Calculated properties

r2SCAN run on Fe2PS3 [No. 6] finished: number of electrons in occupied 3d states per Fe atom = 6.9, occupied Fe 3d band centre relative to EF = -1.84 eV, number of electrons in occupied 3p states per P atom = 3.4, occupied P 3p band centre relative to EF = -4.02 eV, number of electrons in occupied 3p states per S atom = 4.3, occupied S 3p band centre relative to EF = -4.78 eV
r²SCAN+rVV10 run on Rb2PdI2Br4 [I4/mmm] finished: number of electrons in occupied 4p states per Rb atom = 6.0, VBM-referenced center of mass of the occupied Rb 4p partial DOS = -10.18 eV, number of electrons in occupied 4d states per Pd atom = 8.8, VBM-referenced center of mass of the occupied Pd 4d partial DOS = -2.73 eV, number of electrons in occupied 5p states per I atom = 5.1, VBM-referenced center of mass of the occupied I 5p partial DOS = -1.79 eV
r2SCAN run on RhPtGa2 [No. 123] finished: number of electrons in occupied 4p states per Ga atom = 2.1, occupied Ga 4p band centre relative to EF = -5.16 eV
r²SCAN+rVV10 run on Mo3Te4Se2 [P-6m2] finished: number of electrons in occupied 4d states per Mo atom = 5.4, VBM-referenced center of mass of the occupied Mo 4d partial DOS = -2.51 eV, number of electrons in occupied 5s states per Te atom = 1.8, VBM-referenced center of mass of the occupied Te 5s partial DOS = -11.25 eV, number of electrons in occupied 5p states per Te atom = 4.1, VBM-referenced center of mass of the occupied Te 5p partial DOS = -3.04 eV
r²SCAN+rVV10 run on Sr2RhPt3Bi4 [No. 115] finished: number of electrons in occupied 6p states per Bi atom = 3.5, occupied Bi 6p band centre relative to EF = -3.61 eV
r2SCAN run on PdIrVO6 [No. 163] finished: number of electrons in occupied 2p states per O atom = 4.8, VBM-referenced center of mass of the occupied O 2p partial DOS = -4.52 eV
r2SCAN run on La3Rh2Ge4 [C2/m] finished: number of electrons in occupied 4s states per Ge atom = 1.3, occupied Ge 4s band centre relative to EF = -8.62 eV, number of electrons in occupied 4p states per Ge atom = 2.8, occupied Ge 4p band centre relative to EF = -2.65 eV
r2SCAN run on TaFe4Cu [No. 216] finished: number of electrons in occupied 5d states per Ta atom = 4.2, occupied Ta 5d band centre relative to EF = -2.58 eV, number of electrons in occupied 3d states per Fe atom = 6.8, occupied Fe 3d band centre relative to EF = -2.42 eV, number of electrons in occupied 3d states per Cu atom = 9.7, occupied Cu 3d band centre relative to EF = -3.00 eV
r2SCAN run on Zr2PdPt [Pmn21] finished: number of electrons in occupied 4d states per Zr atom = 2.9, occupied Zr 4d band centre relative to EF = -2.54 eV, number of electrons in occupied 4d states per Pd atom = 9.2, occupied Pd 4d band centre relative to EF = -3.97 eV, number of electrons in occupied 5d states per Pt atom = 8.8, occupied Pt 5d band centre relative to EF = -4.21 eV
r2SCAN run on Sr2Pd2Pt2P3 [No. 119] finished: number of electrons in occupied 4d states per Pd atom = 9.3, occupied Pd 4d band centre relative to EF = -3.15 eV, number of electrons in occupied 5d states per Pt atom = 9.1, occupied Pt 5d band centre relative to EF = -3.37 eV, number of electrons in occupied 3p states per P atom = 3.9, occupied P 3p band centre relative to EF = -3.98 eV
r2SCAN run on Sr2AgZn3Sn4 [No. 115] finished: number of electrons in occupied 4d states per Ag atom = 9.8, occupied Ag 4d band centre relative to EF = -5.06 eV, number of electrons in occupied 3d states per Zn atom = 10, occupied Zn 3d band centre relative to EF = -7.65 eV, number of electrons in occupied 5s states per Sn atom = 1.7, occupied Sn 5s band centre relative to EF = -7.37 eV
r2SCAN run on Ba3Zn2Ge3 [No. 63] finished: number of electrons in occupied 4p states per Ge atom = 3.9, occupied Ge 4p band centre relative to EF = -2.14 eV